Calculated properties

VO2Te [#12]; r2SCAN+U; V spin moment magnitude (with SOC) 1.81 μ_B; total spin magnetization with SOC 2.34 μB per formula unit
C5H15NO7P2 [#2]; r2SCAN+rVV10; C45 -1.4 GPa; C46 -0.8 GPa; C56 0.5 GPa
Si0.5As0.2Te0.3 glass; r2SCAN+rVV10 (remark: a learned potential made the glass; this method failed its lab check; its conductivities tend to be low); vibrational thermal conductivity at 600 K in the Allen–Feldman model 0.174 W/m-K
TiCoPt6 [#123]; DFT-r2SCAN; modulus of the cobalt nuclear quadrupole coupling e²Qq/h 9.25 MHz; highest nuclear quadrupole resonance frequency of cobalt 1.98 MHz
monoclinic Nb12WO33; DFT-HSE06; calculated direct band gap 3.67 eV; calculated density 4.80 g/cc; energy above the lowest-energy combination of other phases -6 meV atom⁻¹
CsO3 [#14], (001) slab, 3.9 Å film; DFT-PBEsol (remark: doubtful: the cells may differ in a second way, such as a distortion that only some of them made, so their differences needn't come from the stated change); surface ionization potential (IP) 3.80 eV
Rh2AuIn [#225]; DFT-r2SCAN; orbital-resolved DOS at EF for Rh 4d (eV⁻¹ per Rh atom) 1.65; orbital-resolved DOS at EF for Au 5d (eV⁻¹ per Au atom) 0.52; orbital-resolved DOS at EF for In 5s (eV⁻¹ per In atom) 0.033; orbital-resolved DOS at EF for In 5p (eV⁻¹ per In atom) 0.13
Ca2Au6Ge [#164]; DFT-r2SCAN; principal component of the electric field gradient at the calcium site -0.88 ×10²¹ V/m²; electric field gradient asymmetry η at the calcium nucleus 0.00; modulus of the calcium nuclear quadrupole coupling e²Qq/h 0.870 MHz; highest nuclear quadrupole resonance frequency of calcium 0.186 MHz; electric field gradient asymmetry η at the germanium nucleus 0.00